Calculated properties

TiPdAu2 (space group Pmmn)
functional: r2SCAN meta-GGA
maximum magnetic moment on an individual atom: 0.37 μ_B
Js: 0.00 T
absolute value of the spin polarization at EF: 0.00 %
energy change from FM to the most stable non-FM ordering: -6 meV per magnetic atom

C13H15NO5S (space group P-1)
functional: r2SCAN+rVV10
S quadrupolar coupling magnitude: 6.54 MHz
highest nuclear quadrupole resonance frequency of sulfur: 3.27 MHz

Hf6CO2 (space group P-31m)
functional: r2SCAN meta-GGA
modulus of rigidity (G): 83 GPa
Young's modulus: 216 GPa

SrMg2MnH8 (space group P-3m1)
functional: r2SCAN meta-GGA
formation enthalpy: -0.36 eV atom⁻¹

Na2CeNpCl8 (space group P-1)
functional: r2SCAN+U
calculated Eg (direct): 1.39 eV
calculated band gap including spin-orbit coupling: 1.14 eV

BaNiGe (space group C2/m)
functional: HSE06 hybrid DFT
calculated energy gap: 0.00 eV

PbCrF4 (space group I4/mcm)
functional: HSE06 hybrid DFT
calculated energy gap: 3.33 eV

YAu2O4 (space group C2/c)
functional: r2SCAN meta-GGA
rate of change of the band gap with pressure: -0.9 meV/GPa
calculated band gap volume deformation potential: 0.15 eV
calculated slope of the minimum direct gap vs. ln(V/V0): 0.29 eV
volume scaling exponent of the magnetic moment: 0.19
hydrostatic bulk modulus: 159 GPa

Li2SrCaCu2Si2S8(010) (space group P1)
functional: r2SCAN meta-GGA
specific surface energy: 0.34 J/m²

α-quartz GeO2 (space group P3121), electrons
functional: r2SCAN + SOC
absolute Seebeck coefficient S(T = 900 K) at doping level N = 1e+18 cm⁻³: -525 μV K⁻¹
absolute Seebeck coefficient S(T = 900 K) at doping level N = 1e+19 cm⁻³: -328 μV K⁻¹
absolute Seebeck coefficient S(T = 900 K) at doping level N = 1e+20 cm⁻³: -148 μV K⁻¹

Ba2CuZn (space group P6_3/mmc)
functional: r2SCAN+rVV10
remark: metallic, and in good metals electrons carry most of the heat
electronic thermal conductivity at room temperature from the Wiedemann–Franz law (r2SCAN): 15 W/(m K)
ratio of bulk to shear moduli (K/G): 3.56
longitudinal sound velocity vL: 2.21 km/s
transverse wave speed cT: 1.00 km/s
Debye sound velocity vD: 1.13 km/s
Debye temperature: 101 K
κ_min: 0.21 W/(m K)

Ga5SnP2As2Sb2 (space group P1), close pair
functional: DFT-LDA
remark: doubtful: it includes the strain energy of another functional's geometry
pair interaction energy (negative = attractive): -0.062 eV

KS3 (space group P21/c)
functional: r2SCAN+rVV10
distance between nearest sulfur atoms: 2.03 Å
first-neighbor distance r(K–S): 3.10 Å

MgCd3Zn2Se6 (space group P3m1)
functional: WC
calculated direct band gap: 0.746 eV

FeRu2O6 (space group P4_2/mnm)
functional: r2SCAN+U
real part ε1 of the complex permittivity for 633 nm light: 7.5
imaginary relative permittivity (2nk) at 633 nm: 9.4

In4SnTe7 (space group Pmn21)
functional: r2SCAN+rVV10
11 component of the elastic stiffness tensor in Voigt notation: 34.3 GPa
12 component of the elastic stiffness tensor in Voigt notation: 13.2 GPa
13 component of the elastic stiffness tensor in Voigt notation: 7.3 GPa
22 component of the elastic stiffness tensor in Voigt notation: 32.6 GPa
23 component of the elastic stiffness tensor in Voigt notation: 4.9 GPa
33 component of the elastic stiffness tensor in Voigt notation: 44.8 GPa

AlGaSSe2 (space group R3m)
functional: PET-OMat-S+D3(BJ) (machine-learned potential)
elastic constant C44: 11.36 GPa
νH: 0.261

HfZr5Rh6 (space group C2/m)
functional: r2SCAN meta-GGA
46 component of the elastic stiffness tensor in Voigt notation: 1.3 GPa

CaPaF6 (space group Fm-3m)
functional: r2SCAN meta-GGA
first-neighbor distance r(Pa–F): 2.20 Å
first-neighbor distance r(Ca–F): 2.25 Å

NbPdCu4 (space group F-43m)
functional: r2SCAN meta-GGA
remark: metallic, and in good metals electrons carry most of the heat
electronic part of the thermal conductivity at room temperature derived from the electrical resistivity via the W–F law: 15 W/(m K)
ratio of bulk to shear moduli (K/G): 2.22
longitudinal sound velocity vL: 5.60 km/s
transverse wave speed cT: 2.97 km/s
Debye sound velocity vD: 3.32 km/s
Debye temperature: 421 K
κ_min: 1.2 W/(m K)

MgPd2In2 (space group P-3m1)
functional: r2SCAN meta-GGA
density of states at the Fermi level: 0.32 per eV per atom

BaVNiP2 (space group I-4m2), (110) biaxial strain, ε∥ = +1.6%, ε⊥ = 0
functional: mTASK
net spin moment: 0.22 Bohr magnetons per atom

alpha-ZnP2O6 (space group C2/c), holes
functional: r2SCAN + SOC
absolute Seebeck coefficient S(T = 300 K) at doping level N = 1e+18 cm⁻³: 760 μV K⁻¹
absolute Seebeck coefficient S(T = 300 K) at doping level N = 1e+19 cm⁻³: 562 μV K⁻¹
absolute Seebeck coefficient S(T = 300 K) at doping level N = 1e+20 cm⁻³: 366 μV K⁻¹
absolute Seebeck coefficient S(T = 300 K) at doping level N = 1e+21 cm⁻³: 186 μV K⁻¹

Rb2Zn2O3 (space group C2/m)
functional: r2SCAN meta-GGA
εs: 10.7